Simulation summary

formula, symmetry, system, method, remark, result
Ag3GeF6, "Pnnm, #58", -, r2SCAN, -, "number of 4d electrons per silver atom in filled states 9.9; silver 4d band centre (filled states only, Fermi level at zero) -3.25 eV; number of 4s electrons per germanium atom in filled states 0.5; germanium 4s band centre (filled states only, Fermi level at zero) -10.61 eV; number of 4p electrons per germanium atom in filled states 0.7; germanium 4p band centre (filled states only, Fermi level at zero) -7.92 eV"
GaCdSbTe, "R3m, #160", (0001) plane strained biaxially by +2.25%, r2SCAN, -, a 4.545 Å; c-axis length 22.05 Å; density 5.449 g cm⁻³; nearest-neighbor distance averaged over all atoms 2.725 Å; shortest Te–neighbor distance in the first coordination shell 2.682 Å; longest center-to-vertex distance in the Te coordination polyhedron 2.843 Å
AlTaPt2, "P4/mmm, #123", -, r2SCAN, -, "number of 5d electrons per platinum atom in filled states 9.0; platinum 5d band centre (filled states only, Fermi level at zero) -4.68 eV; number of 5d electrons per tantalum atom in filled states 4.0; tantalum 5d band centre (filled states only, Fermi level at zero) -2.92 eV; number of 3p electrons per aluminum atom in filled states 2.3; aluminum 3p band centre (filled states only, Fermi level at zero) -5.52 eV"
BaLaO2Br, "I4mm, #107", -, PBEsol, without LO-TO splitting, highest Γ-point phonon frequency 428 cm-1
Ir4MnGd2As3, "P-4m2, #115", -, HSE06, doubtful: it includes the strain energy of another functional's geometry, formation energy per atom -0.85 eV/atom
PbPd2Y2, "P4/mbm, #127", -, r2SCAN, -, modulus of rigidity (G) 30.9 GPa; E 83.2 GPa; Poisson ratio (ν) 0.35; density 8.85 g cm⁻³; hydrostatic bulk modulus 89.6 GPa; universal anisotropy index (5G_V/G_R + K_V/K_R − 6) 0.09
Ni3N(10-11) (P6322)/Se(10-10) (P3121) interface, -, -, r2SCAN+rVV10 with HSE06 band edges, this method failed a lab check: a barrier's change between two metals on one substrate, electron injection barrier 1.27 eV; hole injection barrier 0.31 eV
"YMg(100) (Pm-3m)/SrO(100) (Fm-3m) stack, fit 2", -, -, r2SCAN+rVV10, -, shortest interfacial contact distance 2.33 Å; interfacial dipole shift 2.65 eV